Simulation summary

* NbW3S8 (Pmm2): rev-vdW-DF2 cell volume 218.4 Å³, number of formula units Z 1
* Na2TlAs5S9 (P1): r²SCAN+rVV10 cell volume 417.4 Å³, number of atoms in the cell 17
* Nb2V2Cr6CoNi (P2/m): r²SCAN+rVV10 cell volume (Z = 1) 151.6 Å³, volume per atom 12.64 Å³
* Na3Pb2US6 (C2/m): r2SCAN meta-GGA cell volume 585.1 Å³, number of formula units Z 2, volume per atom 24.38 Å³
* Y2Ag2US6 (C2/m): r2SCAN meta-GGA cell volume 552.6 Å³, number of atoms in the cell 22
* Nb2HgZn2Al2Si2 (Cmcm): r2SCAN meta-GGA cell volume 2360 Å³, number of formula units Z 16
* KNi2S3 (Cmcm): r2SCAN meta-GGA cell volume 506.9 Å³, number of formula units Z 4, volume per atom 21.12 Å³
* MgZnSSe (P3m1): DFT (PBEsol) cell volume 90.17 Å³, number of formula units Z 1
* TiO2 (titanium dioxide) (Fd-3m): DFT-LDA cell volume (Z = 8) 570.3 Å³
* Sc3PdNi2 (P4/mmm): HSE06 hybrid DFT cell volume 98.68 Å³, number of formula units Z 1
* ScAgTe2 (P-421m): r2SCAN meta-GGA cell volume 215.3 Å³, number of atoms in the cell 8
* N2Se3O2 (C2/c): rev-vdW-DF2 cell volume (Z = 4) 503.9 Å³
* Ac2OS2 (P21/c): r2SCAN meta-GGA cell volume 504.2 Å³, number of formula units Z 4
* NdBr3 (neodymium bromide) (Cmcm): rVV10 cell volume 482.0 Å³, number of atoms in the cell 16
* Rb2PtS2 (Immm): PET-MAD-S 1.6 (machine-learned potential) cell volume (Z = 2) 264.6 Å³, volume per atom 26.46 Å³
* Au2Cu2SnBi (I4mm): MS1 cell volume 223.4 Å³, number of atoms in the cell 12, volume per atom 18.61 Å³
* CdIn5 (P4/mmm): DFT-LDA cell volume 144.5 Å³, number of atoms in the cell 6, volume per atom 24.08 Å³
* SnSi2S2O4 (P1): PBE+D3 cell volume 157.7 Å³, number of formula units Z 1
* Ca3TeO6 (P-31c): r2SCAN meta-GGA cell volume 288.0 Å³, number of atoms in the cell 20
* C (Fd-3m): DFT (PBE) cell volume 45.69 Å³, number of atoms in the cell 8
* ZnSnO3 (zinc metastannate) (R32): DFT (PBEsol) cell volume (hexagonal axes, Z = 6) 341.6 Å³
* ReMnIr6 (P-6m2): r2SCAN meta-GGA cell volume 112.9 Å³, number of formula units Z 1, volume per atom 14.11 Å³
* TaTi2Si3 (P2/m): DFT (PBEsol) cell volume 87.87 Å³, number of atoms in the cell 6
* BeB2O4 (P-1): HSE06 hybrid DFT cell volume (42 atoms) 296.1 Å³, volume per atom 7.050 Å³
* Li2TaVSe6 (R3): DFT (PBE) cell volume (hexagonal axes) 649.9 Å³, number of atoms in the cell 30
* Rb13Fe4O17 (P-1): r²SCAN+U cell volume (Z = 1) 683.7 Å³, volume per atom 20.11 Å³
* ZrMo2O8 (P-3m1): PET-OMat-S+D3(BJ) (machine-learned potential) cell volume (11 atoms) 182.6 Å³
* Si4GeC2Sn (P3m1): DFT (PBEsol) cell volume 132.3 Å³, number of formula units Z 1
* α-Ga2O3 (R-3c): DFT (PBEsol) cell volume (hexagonal axes) 292.1 Å³, number of formula units Z 6
* LuMgRuBi (F-43m): r2SCAN meta-GGA cell volume (Z = 4) 314.9 Å³, volume per atom 19.68 Å³
* Pd3Pt2Ni3 (R3m): MACE-MPA-0 (machine-learned potential) cell volume (hexagonal axes, 24 atoms) 336.6 Å³
* LaIr2B2C (I4/mmm): MACE-MPA-0 (machine-learned potential) cell volume 159.0 Å³, number of atoms in the cell 12